Q: What does r2SCAN give for Ge and Ni on each other's sites in Ni7Ge in Fm-3m (charge: 0)?
A: The energy required to interchange two atoms on nearby lattice sites is 0.36 eV.

Task: estimate the r2SCAN result for the Ca–Mo antisite pair in Chevrel phase Mo6CaS8 (charge: 0) (remark: ends as another defect, in which an exchanged atom lies far from the site that it was given).
Answer: energy required to interchange two atoms on nearby lattice sites 4.16 eV

Task: estimate the r2SCAN result for Al and Zr on each other's sites in Zr4Al3 in P6/mmm (charge: 0).
Answer: energy required to interchange two atoms on nearby lattice sites 2.58 eV

Q: What does r2SCAN give for the In–Mo antisite pair in orthorhombic Mo3In2O12 (charge: 0)?
A: The energy required to interchange two atoms on nearby lattice sites is 4.96 eV.

Task: estimate the r2SCAN result for In and Pd on each other's sites in Pd2In in Pnma (charge: 0).
Answer: energy required to interchange two atoms on nearby lattice sites 1.32 eV